intermetallic BaPt4Cd (F-43m, #216), -1% biaxial strain in the (001) plane; r2SCAN; average DOS within approximately ±0.2 eV of the Fermi level 0.699 states/eV per atom; elastic strain energy 2.273 meV per atom; mean in-plane stress σ∥ (positive = tensile) -1.904 GPa
Ba2Mg3Ge (barium magnesium germanide) (R-3m, #166); HSE06; average DOS within approximately ±0.2 eV of the Fermi level 0.536 states/eV per atom
RuPdZn2 (P4/mmm); r2SCAN; average DOS within approximately ±0.2 eV of the Fermi level 0.849 states/eV per atom; average Fermi velocity 3.520 10⁵ m/s; unscreened plasma energy averaged over polarisation directions 5.289 eV; free-carrier plasma energy in the ab plane 5.546 eV; Drude plasma energy ħω_p along the c axis 4.734 eV; orientationally averaged ρλ figure of merit 7.844 10⁻¹⁶ Ω m²
intermetallic MgNbCu4 (F-43m, #216), on the lattice of MgHfCu4; MS0; average DOS within approximately ±0.2 eV of the Fermi level 0.743 states/eV per atom
Cu2ZrP2 (copper zirconium phosphide) (P-3m1, #164); OFR2; average DOS within approximately ±0.2 eV of the Fermi level 0.134 states/eV per atom
LiMnI4 (P2/m); HSE06; average DOS within approximately ±0.2 eV of the Fermi level 0.158 states/eV per atom; spin polarization around the Fermi energy 96.49 %; largest local spin magnetic moment μ_spin 4.277 Bohr magnetons
SnPbGe4 (Imm2), +2.25% shear strain between [010] and [100]; r2SCAN+SOC; average DOS within approximately ±0.2 eV of the Fermi level 0.123 states/eV per atom
intermetallic Sr2CoAl (R3m, #160), on the lattice of Sr2PdAl; LDA; average DOS within approximately ±0.2 eV of the Fermi level 0.955 states/eV per atom; average Fermi velocity 3.062 10⁵ m/s